{"formula": "Ca2MgIr4P3", "sg": "P-4m2", "xc": "r²SCAN", "bulk modulus [GPa]": 159}
{"formula": "Mo₃B", "sg": "Cmcm", "xc": "r²SCAN", "plasma frequency [eV]": 4.4, "root mean square electron velocity on the Fermi surface [×10⁶ m/s]": 0.39, "ω_log [meV]": 19, "coupling-weighted RMS phonon energy [meV]": 24, "Eliashberg function moment 2∫ω α²F(ω) dω [meV²]": 480, "phonon energy at which the cumulative electron-phonon coupling λ(ω) reaches half its total [meV]": 19}
{"formula": "PtSe₂", "sg": "Cmcm", "xc": "r²SCAN", "N(E_F) [per eV per atom]": 0.30}
{"formula": "Ba3V2S8", "sg": "R-3m", "xc": "HSEsol", "calculated minimum direct band gap [eV]": 2.34, "volumetric mass density [g/cm³]": 3.93, "energy relative to the most stable decomposition products [meV atom⁻¹]": 43}
{"formula": "NbSeCl3", "sg": "P2/c", "case": "O on Cl's site, site 4g at 0.25 0.05 0.8", "xc": "r²SCAN+rVV10 with HSE06 band edges", "(+1/0) CTL above the VBM [eV]": 0.21, "(+1/0) CTL below the CBM [eV]": 1.60, "(0/−1) CTL above the VBM [eV]": 1.17, "(0/−1) CTL below the CBM [eV]": 0.65}
{"formula": "W₂YB₆", "sg": "P6/mmm", "xc": "MACE-MPA-0 (machine-learned potential)", "lowest optical phonon frequency at Γ (imaginary shown as negative) [1/cm]": 73.45}
{"formula": "SnCu₂Tl₂S₄", "sg": "Ibam", "xc": "r²SCAN", "E(VB) − E(VB−1) [eV]": 0.13}
{"formula": "SnPbPd₂Sc₂Li₂", "sg": "P-4m2", "xc": "r²SCAN shifted to the HSE06 gap", "calculated absorption onset relative to the band gap [eV]": 0.56, "direct absorption onset at α = 10 μm⁻¹ [eV]": 1.13, "direct optical absorption coefficient α at λ = 589 nm [per μm]": 40, "ideal solar conversion efficiency of a 0.5 micron thick PV cell without phonon-assisted absorption [%]": 11.1}